Calculated properties

Task: estimate the HSE06 result for MgGeP2 (I-42d).
Answer: unit cell volume 351.2 Å³ and number of atoms in the cell 16

Q: What does PET-OMAD-S (machine-learned potential) give for AuCa2Si (Fm-3m, No. 225)?
A: The unit cell volume is 358.0 Å³ and the number of atoms in the cell is 16.